First-principles data

Q: What does HSE06 give for SrMg3O4 in Pm-3m?
A: The calculated bandgap is 3.75 eV.

Task: estimate the HISS result for KAgC2 in P4/mmm (biaxially strained by -0.75% in the (110) plane).
Answer: calculated bandgap 3.71 eV

Q: What does r2SCAN+rVV10 give for a-Al0.39Zr0.39Ga0.17Ti0.05O1.72 (remark: a learned potential made the glass)?
A: The ⟨Z*⟩ of Al is 2.98 e, the ⟨Z*⟩ of Ga is 3.06 e, the ⟨Z*⟩ of O is -2.21 e, the ⟨Z*⟩ of Ti is 4.26 e and the ⟨Z*⟩ of Zr is 4.87 e.

Task: estimate the r2SCAN result for VAsTe in Immm.
Answer: electric field gradient Vzz at V 1.73 ×10²¹ V/m², asymmetry parameter of the electric field gradient at V 0.76, magnitude of e²qQ/h at the V site 2.18 MHz, highest V NQR frequency 0.438 MHz, electric field gradient Vzz at As 9.35 ×10²¹ V/m² and asymmetry parameter of the electric field gradient at As 0.01

Q: What does r2SCAN+rVV10 give for KLuAgTe3 in P2_1/m?
A: The Ag 4d PDOS at EF (states/eV/Ag atom) is 0.16, the Lu 5d PDOS at EF (states/eV/Lu atom) is 0.12, the Lu 4f PDOS at EF (states/eV/Lu atom) is 0.006, the Te 5s PDOS at EF (states/eV/Te atom) is 0.004 and the Te 5p PDOS at EF (states/eV/Te atom) is 0.57.

Task: estimate the r2SCAN result for LiBiBO3 in P-1.
Answer: ⟨q_Bader⟩(Li) 0.90 e, ⟨q_Bader⟩(Bi) 1.30 e, ⟨q_Bader⟩(B) 2.40 e and ⟨q_Bader⟩(O) -1.54 e

Q: What does r2SCAN with HSE06's shift give for amorphous Te₇₂Ga₂₂Sb₆ (remark: a learned potential made the glass; this method failed a lab check: Tauc gap, between like materials)?
A: The calculated Tauc gap energy ET is 0.828 eV.

Q: What does HSE06 give for ordered Cs0.5K0.5CuTe0.5S0.5 in Pmmn?
A: The calculated direct gap Eg^dir is 2.48 eV.